Computed values

Compound  Space group  Case  Method  Sommerfeld coefficient [mJ/(mol K²)]
Pt₅Ni₃  I-4m2  -  PBEsol+DMFT  52.864
MgCoAgIn  P-42m  -  PBEsol+DMFT  21.448
Ni2Co3Ga  Cmmm  -  PBEsol+DMFT  85.32
RuPdP  P4/nmm  with the lattice vectors of CoPdP  PBEsol+DMFT  6.171
Y3RuZn2  P4/mmm  -  PBEsol+DMFT  11.892
Co₃CuAl₂(11-20)  P3m1  3.9 Å thick film  PBEsol+DMFT  101.46
titanium(IV) telluride (TiTe2)  P6₃/mmc  -  PBEsol+DMFT  2.505
Ru₆Cd₅P  Immm  -  PBEsol+DMFT  58.43